DFT-r2SCAN run on Ca3EuTi4O12 (space group #6) finished: average Bader volume of Ca = 11.4 Å³, average Bader volume of Eu = 15.4 Å³, average Bader volume of Ti = 6.8 Å³, average Bader volume of O = 12.5 Å³
DFT-r2SCAN run on SrMgSi2P4 (space group #82) finished: theoretical energy band gap = 1.5 eV
r2SCAN + SOC run on copper germanium telluride (Cu2GeTe3) (space group #44) (remark: The undoped crystal's own electrons and holes change the coefficient by 10 μV/K or more up to 10²¹ per cm³ at 300 K, up to 10²¹ at 600 K and up to 10²¹ at 900 K, and the second set's often at heavier doping and lower temperature too. Those values, of which some even have their sign reversed, hang on the overlap, and on giving electrons and holes the same relaxation time. r2SCAN can close a real gap) finished: intrinsic conductivity normalised by the relaxation time τ at 300 K = 39 ×10¹⁸ per Ω m s, intrinsic conductivity normalised by the relaxation time τ at 600 K = 42 ×10¹⁸ per Ω m s, intrinsic conductivity normalised by the relaxation time τ at 900 K = 46 ×10¹⁸ per Ω m s
r2SCAN+U+rVV10 run on Rb3Mn2Cl8 (space group #12) finished: nearest-neighbour Mn–Cl distance = 2.28 angstrom, nearest-neighbour Rb–Cl distance = 3.15 angstrom
rVV10 run on PtTiTe3S (space group #156), with the lattice vectors of PtPdTe3S finished: lowest optical phonon frequency at Γ (imaginary shown as negative) = 46.32 cm^-1
DFT-r2SCAN run on Ba2MgIrO6 (space group #225), at 600 kelvin finished: median MFP of heat-carrying phonons = 24 nm, median group velocity vg of the heat carriers = 3.0 km/s, median τ of heat-carrying phonons = 8.6 ps
r2SCAN+rVV10 run on Pm-3m CoGa(110) on Fm-3m Cu(110) finished: ideal work of separation (W_sep) = 3.09 J/m², shortest film–substrate distance = 2.36 angstrom, contact potential difference = 0.444 eV
r2SCAN+rVV10 run on SrSnTe2 (space group #166) finished: theoretical direct gap Eg,dir with spin-orbit coupling included = 1.27 eV
DFT-HSE06 run on Fe2Pd2Ni5 (space group C2/m) finished: mean atomic volume = 13 A^3/atom
r2SCAN + SOC run on Na2SO4·8H2O (space group #2) finished: magnitude of the valence-band spin splitting = 0.00 meV, k-linear spin-splitting coefficient of the valence band = 0.00 eV Å, conduction band spin-splitting energy = 0.00 meV, spin-splitting strength α in the conduction band = 0.00 eV Å
r2SCAN+U run on MgTi4O8 (space group #216) finished: electron effective mass mn* (density of states) = 1.7 m_e, effective DOS Nc (T = 300 K) = 5.8e+19 cm⁻³, energy of the next same-spin conduction band above the lowest conduction band = 0.09 eV, mh* = 6.9 m_e, valence-band density-of-states effective mass = 7.5 m_e, effective DOS Nv (T = 300 K) = 5.2e+20 cm⁻³
DFT-r2SCAN run on marcasite-type osmium diphosphide finished: conduction-band Fröhlich electron–phonon coupling constant = 0.381, e⁻ polaron binding energy = 18 meV, electron polaron mass = 0.79 m_e, hole Fröhlich coupling constant = 0.424, hole-polaron binding energy Eb = 20 meV, polaron mass for holes = 0.96 m_e
DFT-r2SCAN run on Hf3V8In (space group #160) finished: mean atomic volume = 17 A^3/atom
r2SCAN+U run on Na2CrCl4 (space group #14) finished: shear modulus = 12.7 GPa, E-modulus = 32.9 GPa, lateral contraction ratio ν = 0.30, mass per unit volume = 2.52 g/cm3, bulk modulus (K) = 26.5 GPa, universal elastic anisotropy (AU) = 0.45
r2SCAN + SOC run on VWSe2S2 (space group #187) finished: m_orb(V) for M ∥ c = -0.007 Bohr magnetons, m_orb(Se) for M ∥ c = 0.001 Bohr magnetons, local orbital moment on V for spin quantisation along the a axis = 0.008 Bohr magnetons, local orbital moment on Se for spin quantisation along the a axis = 0.002 Bohr magnetons
r2SCAN+U run on K2UI2Br4 (space group C2/m) finished: electron effective mass mn* (density of states) = 8.8 m_e, effective DOS Nc (T = 300 K) = 6.6e+20 cm⁻³, energy of the next same-spin conduction band above the lowest conduction band = 0.04 eV, mh* = 11 m_e, valence-band density-of-states effective mass = 6.8 m_e, effective DOS Nv (T = 300 K) = 4.5e+20 cm⁻³
r2SCAN+rVV10 run on trigonal Hf2N2S(01-11)/rhombohedral MgPdF6(01-12) stack finished: ideal work of separation (W_sep) = 1.65 J/m², shortest film–substrate distance = 1.98 angstrom, interface dipole = -2.12 eV
r2SCAN with hybrid band edges run on a-Zr0.9Hf0.1O2/4H-SiC interface (remark: a learned potential made the glass; this method failed a lab check: barrier for electrons) finished: conduction band lineup (Zr0.9Hf0.1O2 measured from 4H-SiC) = 0.407 eV
DFT-r2SCAN run on Sc5Ga4Al (space group P4/mmm) finished: Re(ε) at 633 nm = -1.7, optical dielectric constant (imaginary part, 633 nm) = 28
DFT-r2SCAN run on Sr4CaO5 (space group I4/m) finished: average Bader volume of Sr = 16.8 Å³, average Bader volume of Ca = 12.5 Å³, average Bader volume of O = 17.1 Å³
r2SCAN+rVV10 run on Ba2Mg2Bi2Sb (space group #12) finished: mean atomic volume = 35 A^3/atom
DFT-r2SCAN run on DyCu2Ge2 (space group #139) (remark: metallic, and in good metals electrons carry most of the heat) finished: electronic contribution to the thermal conductivity at 300 K (Wiedemann–Franz law) = 54 W/m·K, bulk modulus divided by modulus of rigidity = 1.83, longitudinal acoustic velocity = 4.74 km/s, sound velocity vT (shear mode) = 2.66 km/s, Debye-averaged speed of sound = 2.96 km/s, Debye temperature = 346 K, minimum lattice contribution to the thermal conductivity = 0.86 W/m·K
r2SCAN, with independent particles run on rock salt scandium arsenide finished: film k at 365 nm = 2.17, Re(ñ) of the film at 365 nm = 2.92
r2SCAN shifted to the HSE06 gap + SOC run on Li2GeAt4 (space group C2/m) finished: theoretical E_onset − Eg = 0.10 eV, photon energy hν at the 10 per micron onset of direct absorption = 2.08 eV, direct absorption coefficient at 589 nm = 11 per μm, ideal solar cell efficiency for a 0.5 μm thick absorber with direct absorption only = 29.1 %